Experimental results

When Ta is measured, the Sommerfeld coefficient is 5.85 mJ/(mol K²).
When TaSi2 is measured, the Sommerfeld coefficient is 3.21 mJ/(mol K²).
Researchers measured ZrV2 (Laves phase) and found that its Sommerfeld coefficient is 49.5 mJ/(mol K²).
Researchers measured CeCu2Si2 (approximate, heavy fermion state) and found that its Sommerfeld coefficient is 1000 mJ/(mol K²).
Researchers measured Zn and found that its Sommerfeld coefficient is 0.64 mJ/(mol K²).
When CeSn3 (polycrystal, cubic, low-temperature value, zero field) is measured, the Sommerfeld coefficient is 70 mJ/(mol K²).
Researchers measured Nb0.993O0.007 and found that its Sommerfeld coefficient is 7.37 mJ/(mol K²).
When In (normal state) is measured, the Sommerfeld coefficient is 1.8 mJ/(mol K²).
When In (I4/mmm, body-centered tetragonal) is measured, the Sommerfeld coefficient is 1.69 mJ/(mol K²).
Researchers measured Pd (99.999% pure, calorimetric) and found that its Sommerfeld coefficient is 9.87 mJ/(mol K²).
Researchers measured Cu and found that its Sommerfeld coefficient is 0.695 mJ/(mol K²).
When UAl2 (spin-fluctuation enhanced; fit with T^2 ln T term, 0.8 to 6 K) is measured, the Sommerfeld coefficient is 143.1 mJ/(mol K²).
Researchers measured Fe (Im-3m, bcc) and found that its Sommerfeld coefficient is 5.02 mJ/(mol K²).
When CePd2Si2 (normal state, extrapolated to 0 K) is measured, the Sommerfeld coefficient is 250 mJ/(mol K²).
Researchers measured Mg (hex) and found that its Sommerfeld coefficient is 1.3 mJ/(mol K²).
Researchers measured URu2Si2 and found that its Sommerfeld coefficient is 75 mJ/(mol K²).